Q: What does r2SCAN+rVV10 give for Cs3ClF2 (P-3m1)?
A: The cell volume V is 182.8 Å³ and the number of atoms in the cell is 6.

Task: estimate the DFT-PBEsol result for the Ta-V compound Ta₂V (I4/mmm, #139).
Answer: cell volume V 96.87 Å³ and number of formula units Z 2

Q: What does r2SCAN+D4 give for Cs2 I4 S1 (I4/mmm, #139)?
A: The cell volume V (Z = 2) is 709.2 Å³.

Task: estimate the AM05 result for LaAlO₃ (lanthanum aluminum oxide) (P3m1, #156).
Answer: cell volume V (Z = 1) 66.21 Å³

Q: What does vdW-DF3-opt2 give for Ir₃Ge (iridium germanide) (I4/mcm, #140)?
A: The cell volume V (Z = 4) is 230.1 Å³ and the volume per atom is 14.38 Å³.

Q: What does vdW-DF-cx give for Ni2VGa (Fm-3m)?
A: The cell volume V is 188.8 Å³ and the number of formula units Z is 4.

Task: estimate the HISS result for Pb3 S3 Se1 Sn1 (R3m, #160).
Answer: cell volume V (hexagonal axes, 24 atoms) 636.6 Å³ and volume per atom 26.53 Å³

Q: What does DFT-r2SCAN give for the Ba-Sr-La-Mg compound BaSrLa₈Mg₂ (I4/mmm, #139)?
A: The cell volume V is 921.4 Å³ and the number of formula units Z is 2.

Q: What does DFT-PBE give for the Ag-Cd compound AgCd (Pm3̄m, #221)?
A: The cell volume V is 39.03 Å³, the number of atoms in the cell is 2 and the volume per atom is 19.51 Å³.

Q: What does r2SCAN+rVV10 give for the Hg-In-Bi compound Hg₂InBi₅ (Cm, #8)?
A: The cell volume V (16 atoms) is 481.3 Å³.

Task: estimate the GFN1-xTB (tight binding) result for the W-Ta-Mo compound W₁₄TaMo (I4̄2m, #121).
Answer: cell volume V 558.5 Å³ and number of atoms in the cell 32

Q: What does DFT-r2SCAN give for Be4 Hg1 Se3 Te1 (R3m, #160)?
A: The cell volume V (hexagonal axes, 27 atoms) is 546.5 Å³.

Q: What does GFN1-xTB (tight binding) give for Ge (Im-3m)?
A: The cell volume V (2 atoms) is 36.85 Å³.

Task: estimate the r2SCAN0 result for Cu2 In4 P1 Sb1 Te4 (C222, #21).
Answer: cell volume V (Z = 2) 718.1 Å³

Task: estimate the DFT-HSE06 result for MgCo4Zn3 (P4/mmm).
Answer: cell volume V (8 atoms) 107.7 Å³ and volume per atom 13.46 Å³

Task: estimate the DFT-r2SCAN result for Au2 Hg1 Se4 Si1 (Pmn2₁, #31).
Answer: cell volume V (Z = 2) 417.2 Å³

Q: What does MACE-MPA-0+D3(BJ) (machine-learned potential) give for NaLaZr₂O₆ (sodium lanthanum zirconium oxide) (Fm3̄m, #225)?
A: The cell volume V (40 atoms) is 565.6 Å³.

Task: estimate the TM result for the W-Al compound WAl₁₂ (Im3̄, #204).
Answer: cell volume V (26 atoms) 421.0 Å³

Task: estimate the DFT-PBEsol result for the Mo-Mn-Cr-Co compound Mo₄Mn₅CrCo₂ (C2/m, #12).
Answer: cell volume V 286.7 Å³, number of atoms in the cell 24 and volume per atom 11.95 Å³

Task: estimate the rev-vdW-DF2 result for O8 Pb1 S2 (C2/m, #12).
Answer: cell volume V (22 atoms) 303.4 Å³

Task: estimate the DFT-PBEsol result for SnSb (tin antimonide) (Pmna, #53).
Answer: cell volume V (16 atoms) 441.7 Å³

Task: estimate the DFT-r2SCAN result for SrTiO3 (R3m).
Answer: cell volume V (hexagonal axes) 179.9 Å³, number of atoms in the cell 15 and volume per atom 11.99 Å³

Q: What does DFT-PBE give for La₂Co₂As (lanthanum cobalt arsenide) (R3̄m, #166)?
A: The cell volume V (hexagonal axes, 15 atoms) is 349.3 Å³.

Q: What does PET-MAD-S 1.6 (machine-learned potential) give for the Zr-Ti-Zn-Sn compound ZrTi₂Zn₂Sn₂ (Fmmm, #69)?
A: The cell volume V (Z = 4) is 514.3 Å³.